Computed values

compound, space group, experimental value, theory, result
Bi₂O₃ (bismuth oxide), "Fd3̄m, #227", "Bi2O3 (monoclinic, P21/c): heat capacity 113.5 J/(mol K) (298 K)", "r2SCAN+rVV10, quasi-harmonic to first order, at constant pressure, with the electrons' part, if any", "CP (r²SCAN, T = 300 K) 106.0 J/(mol K)"
ZnNi₄, "I4/m, #87", -, PBEsol+DMFT, γ 56.10 mJ/(mol K²)
Zr₂HfU₃N₆, "C2/m, #12", -, DFT-r2SCAN, energy above the convex hull 1 meV/atom; cohesion energy 7.03 eV per atom; DOS at the Fermi level 0.36 per eV per atom; bare electronic specific heat coefficient γ 10.2 mJ/(mol K²); mass per unit volume 12.09 g/cm3; SOC-corrected formation energy -1.796 eV per atom
Zr2RuPdBi2, I-42d, -, DFT-r2SCAN, "constant-volume heat capacity (Cv, 50 K) 51.0 J/(mol K); constant-volume heat capacity (Cv, 100 K) 105.6 J/(mol K); constant-volume heat capacity (Cv, 200 K) 136.2 J/(mol K); constant-volume heat capacity (Cv, 298 K) 143.4 J/(mol K); constant-volume heat capacity (Cv, 600 K) 148.2 J/(mol K); constant-volume heat capacity (Cv, 1000 K) 148.8 J/(mol K)"